First-principles data

Formula & Space group & Theory & Result \\
\hline
cubic Ag₃AuSeS & I2₁3 & r2SCAN meta-GGA & electron density of states mass 0.21 m_e; effective density of conduction states at 300 K 2.4e+18 per cm³; distance to the next conduction band 0.51 eV; hole mass 0.99 m_e; hole density of states mass 1.8 m_e; effective density of valence states at 300 K 6.1e+19 per cm³ \\
monoclinic SrTi(PO₄)₂ & C2/m & r2SCAN meta-GGA & electron density of states mass 8.5 m_e; effective density of conduction states at 300 K 6.3e+20 per cm³; distance to the next conduction band 0.16 eV; hole mass 2.7 m_e; hole density of states mass 6.9 m_e; effective density of valence states at 300 K 4.5e+20 per cm³ \\
rhombohedral Rb₂Zn₃RuF₁₂ & R-3m & r2SCAN meta-GGA & electron density of states mass 19 m_e; effective density of conduction states at 300 K 2.1e+21 per cm³; distance to the next conduction band of its spin 0.00 eV; distance to the conduction bottom of the other spin 1.85 eV; hole density of states mass 18 m_e; effective density of valence states at 300 K 1.9e+21 per cm³ \\
orthorhombic Na₂AgTiF₈ & Cmmm & r2SCAN meta-GGA & electron density of states mass 16 m_e; effective density of conduction states at 300 K 1.7e+21 per cm³; distance to the next conduction band of its spin 2.23 eV; hole mass 18 m_e; hole density of states mass 16 m_e; effective density of valence states at 300 K 1.6e+21 per cm³ \\
triclinic C₁₀H₂F₄O₂S & P-1 & r2SCAN+rVV10 & electron density of states mass 1.6 m_e; effective density of conduction states at 300 K 4.8e+19 per cm³; distance to the next conduction band 0.48 eV; hole mass 7.1 m_e; hole density of states mass 7.5 m_e; effective density of valence states at 300 K 5.2e+20 per cm³ \\
orthorhombic SrCa₂PdO₅ & Immm & r2SCAN meta-GGA & electron density of states mass 0.61 m_e; effective density of conduction states at 300 K 1.2e+19 per cm³; distance to the next conduction band 2.06 eV; hole mass 1.7 m_e; hole density of states mass 4.3 m_e; effective density of valence states at 300 K 2.2e+20 per cm³ \\
tetragonal GaCrVO₆ & P4₂nm & r2SCAN+U & electron density of states mass 4.2 m_e; effective density of conduction states at 300 K 2.2e+20 per cm³; distance to the next conduction band of its spin 0.00 eV; distance to the conduction bottom of the other spin 0.78 eV; hole mass 1.6 m_e; hole density of states mass 1.5 m_e \\
monoclinic C₈H₁₂N₆O₄ & P2₁/c & r2SCAN+rVV10 & electron density of states mass 5.5 m_e; effective density of conduction states at 300 K 3.2e+20 per cm³; distance to the next conduction band 0.00 eV; hole mass 15 m_e; hole density of states mass 8.2 m_e; effective density of valence states at 300 K 5.9e+20 per cm³ \\
triclinic C₁₂H₂₀N₆O₂ & P-1 & r2SCAN+rVV10 & electron density of states mass 3.2 m_e; effective density of conduction states at 300 K 1.4e+20 per cm³; distance to the next conduction band 0.46 eV; hole mass 12 m_e; hole density of states mass 11 m_e; effective density of valence states at 300 K 8.8e+20 per cm³ \\
monoclinic RbPaOSe₂ & P2₁/m & r2SCAN+rVV10 & electron density of states mass 22 m_e; effective density of conduction states at 300 K 2.7e+21 per cm³; distance to the next conduction band 0.00 eV; hole mass 4.8 m_e; hole density of states mass 7.8 m_e; effective density of valence states at 300 K 5.4e+20 per cm³ \\
orthorhombic Cs₃US₄ & Cmmm & r2SCAN+rVV10 & electron density of states mass 15 m_e; effective density of conduction states at 300 K 1.4e+21 per cm³; distance to the next conduction band of its spin 0.00 eV; hole density of states mass 24 m_e; effective density of valence states at 300 K 3e+21 per cm³; distance to the next valence band of its spin 0.11 eV \\
monoclinic MgSc₂F₈ & C2/m & r2SCAN meta-GGA & electron density of states mass 6.5 m_e; effective density of conduction states at 300 K 4.1e+20 per cm³; distance to the next conduction band 0.18 eV; hole mass 4.0 m_e; hole density of states mass 3.9 m_e; effective density of valence states at 300 K 2e+20 per cm³ \\
CaLa2Se4 & P2/m & r2SCAN+rVV10 & electron density of states mass 0.72 m_e; effective density of conduction states at 300 K 1.5e+19 per cm³; distance to the next conduction band 1.25 eV; hole mass 1.5 m_e; hole density of states mass 2.6 m_e; effective density of valence states at 300 K 1.1e+20 per cm³ \\
monoclinic SmBiO₄ & C2/c & r2SCAN meta-GGA & electron density of states mass 0.38 m_e; effective density of conduction states at 300 K 5.8e+18 per cm³; distance to the next conduction band 1.29 eV; hole mass 3.9 m_e; hole density of states mass 4.0 m_e; effective density of valence states at 300 K 2e+20 per cm³ \\
monoclinic RhPTe & P2₁/c & r2SCAN meta-GGA & electron density of states mass 1.3 m_e; effective density of conduction states at 300 K 3.8e+19 per cm³; distance to the next conduction band 0.00 eV; hole mass 0.33 m_e; hole density of states mass 0.60 m_e; effective density of valence states at 300 K 1.2e+19 per cm³ \\
C20H18 & C2 & r2SCAN+rVV10 & electron density of states mass 4.0 m_e; effective density of conduction states at 300 K 2e+20 per cm³; distance to the next conduction band 0.00 eV; hole mass 3.9 m_e; hole density of states mass 6.7 m_e; effective density of valence states at 300 K 4.4e+20 per cm³ \\
monoclinic CuAs₂O₆ & C2/c & r2SCAN meta-GGA & electron density of states mass 5.9 m_e; effective density of conduction states at 300 K 3.6e+20 per cm³; distance to the next conduction band of its spin 1.01 eV; hole mass 2.4 m_e; hole density of states mass 3.5 m_e; effective density of valence states at 300 K 1.6e+20 per cm³ \\
monoclinic PbGdF₅ & C2/c & r2SCAN meta-GGA & electron density of states mass 0.93 m_e; effective density of conduction states at 300 K 2.2e+19 per cm³; distance to the next conduction band of its spin 0.13 eV; distance to the conduction bottom of the other spin 0.06 eV; hole mass 5.7 m_e; hole density of states mass 6.4 m_e \\
triclinic C₂₄H₃₀O₁₈P₆Tb₂ & P-1 & r2SCAN+rVV10 & electron density of states mass 4.2 m_e; effective density of conduction states at 300 K 2.2e+20 per cm³; distance to the next conduction band 0.05 eV; hole mass 5.6 m_e; hole density of states mass 5.3 m_e; effective density of valence states at 300 K 3.1e+20 per cm³ \\
tetragonal K₂MgCrF₆ & I4/mmm & r2SCAN+U & electron density of states mass 5.0 m_e; effective density of conduction states at 300 K 2.8e+20 per cm³; distance to the next conduction band of its spin 2.25 eV; distance to the conduction bottom of the other spin 0.90 eV; hole mass 22 m_e; hole density of states mass 16 m_e \\
FeV2S4 & P1 & r2SCAN meta-GGA & electron density of states mass 2.4 m_e; effective density of conduction states at 300 K 9.1e+19 per cm³; distance to the next conduction band of its spin 0.01 eV; distance to the conduction bottom of the other spin 0.10 eV; hole mass 2.1 m_e; hole density of states mass 3.3 m_e \\
monoclinic Ca₅MnSe₆ & C2/m & r2SCAN+rVV10 & electron density of states mass 1.2 m_e; effective density of conduction states at 300 K 3.4e+19 per cm³; distance to the next conduction band of its spin 0.36 eV; hole mass 2.2 m_e; hole density of states mass 3.0 m_e; effective density of valence states at 300 K 1.3e+20 per cm³ \\
tetragonal ordered CdTe₀.₂S₀.₈ & I-4m2 & r2SCAN+rVV10 & electron density of states mass 0.13 m_e; effective density of conduction states at 300 K 1.2e+18 per cm³; distance to the next conduction band 1.68 eV; hole mass 0.62 m_e; hole density of states mass 5.2 m_e; effective density of valence states at 300 K 3e+20 per cm³ \\
orthorhombic CrVO4 & Cmcm & r2SCAN+U & electron density of states mass 2.8 m_e; effective density of conduction states at 300 K 1.1e+20 per cm³; distance to the next conduction band of its spin 0.15 eV; hole mass 3.7 m_e; hole density of states mass 6.6 m_e; effective density of valence states at 300 K 4.2e+20 per cm³ \\
CuGaHfSe3 & Cmcm & r2SCAN meta-GGA & electron density of states mass 1.6 m_e; effective density of conduction states at 300 K 5.3e+19 per cm³; distance to the next conduction band 0.00 eV; hole mass 0.65 m_e; hole density of states mass 1.2 m_e; effective density of valence states at 300 K 3.4e+19 per cm³ \\
BaAuSF & Cmme & r2SCAN meta-GGA & electron density of states mass 0.81 m_e; effective density of conduction states at 300 K 1.8e+19 per cm³; distance to the next conduction band 0.45 eV; hole mass 0.44 m_e; hole density of states mass 1.0 m_e; effective density of valence states at 300 K 2.6e+19 per cm³ \\
orthorhombic CsHg₂F₅ & Immm & r2SCAN meta-GGA & electron density of states mass 0.43 m_e; effective density of conduction states at 300 K 7.1e+18 per cm³; distance to the next conduction band 3.36 eV; hole mass 4.0 m_e; hole density of states mass 5.8 m_e; effective density of valence states at 300 K 3.5e+20 per cm³ \\
orthorhombic Y₃CoO₆ & Cmc2₁ & r2SCAN+U & electron density of states mass 24 m_e; effective density of conduction states at 300 K 2.9e+21 per cm³; distance to the next conduction band of its spin 0.00 eV; distance to the conduction bottom of the other spin 2.72 eV; hole mass 3.6 m_e; hole density of states mass 2.7 m_e \\
C16H15ClN2O6 & P-1 & r2SCAN+rVV10 & electron density of states mass 5.1 m_e; effective density of conduction states at 300 K 2.9e+20 per cm³; distance to the next conduction band 0.09 eV; hole mass 7.2 m_e; hole density of states mass 6.0 m_e; effective density of valence states at 300 K 3.7e+20 per cm³ \\
monoclinic Li₅TaO₅ & C2/m & r2SCAN meta-GGA & electron density of states mass 2.1 m_e; effective density of conduction states at 300 K 7.8e+19 per cm³; distance to the next conduction band 0.04 eV; hole mass 2.0 m_e; hole density of states mass 6.4 m_e; effective density of valence states at 300 K 4e+20 per cm³ \\
triclinic C₁₄H₁₇ClN₂ & P-1 & r2SCAN+rVV10 & electron density of states mass 2.7 m_e; effective density of conduction states at 300 K 1.1e+20 per cm³; distance to the next conduction band 0.12 eV; hole mass 9.4 m_e; hole density of states mass 5.9 m_e; effective density of valence states at 300 K 3.6e+20 per cm³ \\
trigonal Na₁₄Mg₂O₉ & P-3 & r2SCAN meta-GGA & electron density of states mass 0.39 m_e; effective density of conduction states at 300 K 6e+18 per cm³; distance to the next conduction band 1.83 eV; hole mass 30 m_e; hole density of states mass 23 m_e; effective density of valence states at 300 K 2.7e+21 per cm³ \\